Simulation summary

With r2SCAN+rVV10, we obtain for tetragonal Sr4SbAsO (space group I4mm) a vibrational free energy (50 K) of 25 meV/atom, a vibrational free energy (100 K) of 20 meV/atom, a vibrational free energy (200 K) of -5 meV/atom, a vibrational free energy (298 K) of -40 meV/atom, a vibrational free energy (600 K) of -193 meV/atom and a vibrational free energy (1000 K) of -455 meV/atom. Calculations on tetragonal Sc2ZrAu2 intermetallic (space group P4/mbm) with r2SCAN yield a nearest neighbours (Sc–Au) of 2.80 Å and a nearest neighbours (Zr–Au) of 3.04 Å. Calculations on tetragonal ordered MgSe0.5S0.5 (space group P4/mmm) (3 + 3 superlattice) with MS-PBEl yield a calculated band gap of 2.70 eV. With r2SCAN+rVV10, we obtain for orthorhombic CuAsTe2 (space group Pnma) (temperature: 300) a lattice thermal conductivity in its best direction at 300 K by the Boltzmann equation in r2SCAN of 1.92 W/(m K), a mean lattice thermal conductivity with one isotope of each element at 300 K by the Boltzmann equation in r2SCAN of 1.27 W/(m K), a share of the heat-carrying phonons' scattering that is by four-phonon collisions at 300 K by the Boltzmann equation in r2SCAN of 16.5 % and a free path beyond which half of the heat is carried at 300 K by the Boltzmann equation in r2SCAN of 11.2 nm. With r2SCAN, we obtain for orthorhombic Hf3AlN (hafnium aluminum nitride) (space group Cmcm) a resistivity at 300 K of 30.0 μΩ cm. Calculations on 1T-PdSe2 (-2.4% uniaxial strain along [0001]) with MACE-MPA-0 (machine-learned potential) yield an energy relative to the unstrained cell of 1.472 meV/atom and a uniaxial stress, positive in tension of -1.013 GPa. Calculations on trigonal Al6Se5S (space group P3m1) (+1.5% biaxial strain in the (0001) plane) with PBEsol+D3 yield a mean electron mass of 0.50 electron masses. Calculations on tetragonal SrRh2Sn2 intermetallic (space group P4/nmm) with PBEsol+SOC yield a phonon energy below which half of the resistivity at 77 K lies of 7.3 meV. Calculations on tetragonal ordered Rb0.5Na0.5CuF4 (space group I-4) with r2SCAN yield a mean electron mass of 12.00 electron masses. With PET-OMAD-S (machine-learned potential), we obtain for orthorhombic MoNbPd4 intermetallic (space group Pmmm) (remark: without LO-TO splitting) a top optical phonon of 221 cm⁻¹. With r2SCAN, we obtain for CsK2NpO4 (space group C2/m) an energy above hull of 30 meV/atom, a cohesive energy of 4.69 eV/atom, a density of 5.29 g/cm³ and a formation energy with spin-orbit coupling of -2.442 eV/atom. With r2SCAN+rVV10, we obtain for monoclinic SrCu2SnGeTe4 (space group Cm) an energy of formation of -0.46 eV per atom. Calculations on hexagonal Sc3Mg3Pd2Au intermetallic (space group P-62m) with r2SCAN yield a colour CIELAB (L*) of 82, a colour CIELAB (a*) of 3, a colour CIELAB (b*) of 8 and a colour CIELAB (C*) of 9. Calculations on trigonal TiPt2Se4Te2 (space group P-3m1) (-2% uniaxial strain along [11-20]) with rVV10 yield a lowest optical phonon at the zone centre (negative if imaginary) of 24.83 cm⁻¹. Calculations on Y4SnBiN (space group Cmcm) with r2SCAN+rVV10 yield a field gradient Vzz (N) of 3.93 ×10²¹ V/m², a field gradient's asymmetry (N) of 0.00, a quadrupole coupling size (N) of 1.94 MHz and a highest NQR line (N) of 1.46 MHz. With r2SCAN+U, we obtain for triclinic BiFeVO5 (bismuth iron vanadium oxide) (space group P-1) a net moment of 0.00 μB per atom.